Simulation summary

ilmenite-type NiTiO3 was studied in DFT-r2SCAN, where its crystallographic density Dx equals 5.13 g/cm3, its E_hull (compound itself excluded from the hull) equals -7 meV atom⁻¹ and its atomisation energy per atom equals 6.05 eV atom⁻¹. When it is measured, the density is 5.097 g/cm³.
Ag1 Dy1 Ge1 (P-62m) was studied in DFT-r2SCAN, where its dNN(Ag–Ge) equals 2.71 Å and its dNN(Dy–Ge) equals 2.96 Å.
CB electrons in stannite Ag2CdGeSe4 was studied in r2SCAN + spin-orbit coupling (remark: The undoped crystal's own electrons and holes change the coefficient by 10 μV/K or more up to 10¹⁸ per cm³ at 600 K and up to 10¹⁹ at 900 K, and the second set's often at heavier doping and lower temperature too. Those values hang on the gap, and on giving electrons and holes the same relaxation time. r2SCAN usually makes a gap too narrow. HSE06 gives these bands a gap of 0.81 eV), where its Seebeck coefficient (1e+18 cm⁻³ doping, 300 K) equals -162 μV/K and its Seebeck coefficient (1e+19 cm⁻³ doping, 300 K) equals -56 μV/K.
La3Mn2N6 (I4/mmm) was studied in DFT-r2SCAN, where its zz component of the Mn electric-field-gradient tensor in its principal axis system equals 4.84 ×10²¹ V/m², its asymmetry parameter η of the Mn EFG tensor equals 0.00, its modulus of the manganese nuclear quadrupole coupling e²Qq/h equals 38.7 MHz and its maximum manganese nuclear quadrupole resonance (NQR) frequency equals 11.6 MHz.